Calculated properties

amorphous Ge23Sb11Se53S13 by r2SCAN with HSE06's shift (remark: a learned potential made the glass; this method failed a lab check: Tauc gap, between like materials) => theoretical Tauc optical gap 1.875 eV